DFT results

r2SCANh run on GaMg₂CuS₄ (No. 121) finished: computed bandgap = 2.85 eV
PBE run on SnCoNb half-Heusler finished: E_f = -0.32 eV atom⁻¹